{"compound": "tetragonal Ag2Cu2TiS4", "space_group": "I-42m, No. 121", "system": "300 K", "method": "DFT-r2SCAN", "cubic force at classical thermal amplitudes (% of harmonic)": 21, "percentage contribution of four-phonon processes to the scattering of heat-carrying phonons": 18, "100 × κC/(κP + κC)": 21}
{"compound": "monoclinic Sr3CaCu2O6", "space_group": "Cm, No. 8", "system": "600 K", "method": "DFT-r2SCAN", "cubic force at classical thermal amplitudes (% of harmonic)": 24, "percentage contribution of four-phonon processes to the scattering of heat-carrying phonons": 10, "100 × κC/(κP + κC)": 19}
{"compound": "tetragonal BaCu2O2", "space_group": "I41/amd, No. 141", "system": "300 K", "method": "DFT-r2SCAN", "cubic force at classical thermal amplitudes (% of harmonic)": 24, "percentage contribution of four-phonon processes to the scattering of heat-carrying phonons": 16, "100 × κC/(κP + κC)": 11}
{"compound": "monoclinic Eu2GeOsO8", "space_group": "C2, No. 5", "system": "600 K", "method": "DFT-r2SCAN", "cubic force at classical thermal amplitudes (% of harmonic)": 22, "percentage contribution of four-phonon processes to the scattering of heat-carrying phonons": 9, "100 × κC/(κP + κC)": 18}
{"compound": "hexagonal Sr3Co(CN)3", "space_group": "P63/m, No. 176", "system": "300 K", "method": "DFT-r2SCAN", "cubic force at classical thermal amplitudes (% of harmonic)": 17}
{"compound": "ε-molybdic oxide", "system": "600 K", "method": "r2SCAN+rVV10", "cubic force at classical thermal amplitudes (% of harmonic)": 20, "percentage contribution of four-phonon processes to the scattering of heat-carrying phonons": 18, "100 × κC/(κP + κC)": 9}
{"compound": "monoclinic Na5InS4", "space_group": "P21/m, No. 11", "system": "300 K", "method": "DFT-r2SCAN", "cubic force at classical thermal amplitudes (% of harmonic)": 26, "percentage contribution of four-phonon processes to the scattering of heat-carrying phonons": 20, "100 × κC/(κP + κC)": 36}
{"compound": "K2Sc2SnS6", "space_group": "C2/m", "system": "at 300 K", "method": "r2SCAN+rVV10", "cubic force at classical thermal amplitudes (% of harmonic)": 20, "percentage contribution of four-phonon processes to the scattering of heat-carrying phonons": 5, "100 × κC/(κP + κC)": 9}
{"compound": "CaMnSe2", "space_group": "R-3m", "system": "at 300 K", "method": "DFT-r2SCAN", "cubic force at classical thermal amplitudes (% of harmonic)": 21, "percentage contribution of four-phonon processes to the scattering of heat-carrying phonons": 23, "100 × κC/(κP + κC)": 8}
{"compound": "ZnMoO4", "space_group": "P-1", "system": "at 300 K", "method": "DFT-r2SCAN", "cubic force at classical thermal amplitudes (% of harmonic)": 14}
{"compound": "hexagonal Ba3GdRe2O9", "space_group": "P63/mmc, No. 194", "system": "300 K", "method": "DFT-r2SCAN", "cubic force at classical thermal amplitudes (% of harmonic)": 16, "percentage contribution of four-phonon processes to the scattering of heat-carrying phonons": 23, "100 × κC/(κP + κC)": 24}
{"compound": "tetragonal CsNa3Li12Ge4O16", "space_group": "I4/m, No. 87", "system": "300 K", "method": "DFT-r2SCAN", "cubic force at classical thermal amplitudes (% of harmonic)": 18, "percentage contribution of four-phonon processes to the scattering of heat-carrying phonons": 29, "100 × κC/(κP + κC)": 44}